Simulation summary

crystal	symmetry	functional	result
Ba2Pt6AlP	R-3m	r2SCAN	mean Bader charge (Ba) 1.38 e; mean Bader charge (Pt) -0.81 e; mean Bader charge (Al) 2.08 e; mean Bader charge (P) 0.02 e
Li<sub>3</sub>YNp<sub>2</sub>Se<sub>6</sub>	C2/m	r2SCAN	mean Bader charge (Li) 0.91 e; mean Bader charge (Y) 1.95 e; mean Bader charge (Np) 1.78 e; mean Bader charge (Se) -1.37 e
RbZnUTe3	P21/m	r2SCAN+rVV10	mean Bader charge (Rb) 0.80 e; mean Bader charge (Zn) 0.55 e; mean Bader charge (U) 1.69 e; mean Bader charge (Te) -1.01 e
RbCeZn2Br8	R-3	r2SCAN+U	mean Bader charge (Rb) 0.90 e; mean Bader charge (Ce) 2.02 e; mean Bader charge (Zn) 1.03 e; mean Bader charge (Br) -0.62 e
CaLa<sub>2</sub>Pd<sub>3</sub>	P4/mmm	r2SCAN	mean Bader charge (Ca) 1.35 e; mean Bader charge (La) 1.39 e; mean Bader charge (Pd) -1.38 e
Sr<sub>2</sub>GaAlSe<sub>5</sub>	Cmc2<sub>1</sub>	r2SCAN+rVV10	mean Bader charge (Sr) 1.51 e; mean Bader charge (Ga) 1.07 e; mean Bader charge (Al) 2.17 e; mean Bader charge (Se) -1.25 e
Na<sub>3</sub>Y<sub>2</sub>AcTe<sub>6</sub>	C2/m	r2SCAN+rVV10	mean Bader charge (Na) 0.86 e; mean Bader charge (Y) 1.89 e; mean Bader charge (Ac) 1.90 e; mean Bader charge (Te) -1.37 e
Pd<sub>3</sub>AgZn	C2/m	r2SCAN	mean Bader charge (Pd) -0.22 e; mean Bader charge (Ag) 0.11 e; mean Bader charge (Zn) 0.53 e
TaCoSi	P2<sub>1</sub>/m	r2SCAN	mean Bader charge (Ta) 1.25 e; mean Bader charge (Co) -0.60 e; mean Bader charge (Si) -0.65 e
Bi<sub>3</sub>InO<sub>7</sub>	C222<sub>1</sub>	r2SCAN	mean Bader charge (Bi) 2.13 e; mean Bader charge (In) 1.99 e; mean Bader charge (O) -1.20 e
TiNbGa	P6<sub>3</sub>/mmc	r2SCAN	mean Bader charge (Ti) 1.12 e; mean Bader charge (Nb) 0.15 e; mean Bader charge (Ga) -1.27 e
CsInSb	C2/m	r2SCAN+rVV10	mean Bader charge (Cs) 0.69 e; mean Bader charge (In) 0.23 e; mean Bader charge (Sb) -0.92 e
L12 TaIr3	Pm-3m	r2SCAN	mean Bader charge (Ta) 1.80 e; mean Bader charge (Ir) -0.60 e
CaMn(SeO<sub>4</sub>)<sub>2</sub>	R-3	r2SCAN+U	mean Bader charge (Ca) 1.71 e; mean Bader charge (Mn) 1.63 e; mean Bader charge (Se) 2.93 e; mean Bader charge (O) -1.15 e
YGeBi	Cmcm	r2SCAN+rVV10	mean Bader charge (Y) 1.63 e; mean Bader charge (Ge) -1.10 e; mean Bader charge (Bi) -0.53 e
LuCu<sub>6</sub>O<sub>8</sub>Br	Fm-3m	r2SCAN	mean Bader charge (Lu) 2.24 e; mean Bader charge (Cu) 1.20 e; mean Bader charge (Br) -0.70 e; mean Bader charge (O) -1.09 e